First-principles data

| Formula | Symmetry | Method | Absorption cross section per particle volume (C_abs/V) for a small sphere immersed in water, 400 to 700 nm [μm²/μm³] | Absorption cross section per particle volume (C_abs/V) for a small sphere immersed in water, 700 to 1350 nm [μm²/μm³] |
|---|---|---|---|---|
| Ag3 Au2 Bi2 | C2/m, no. 12 | DFT-r2SCAN | 14 | 3.8 |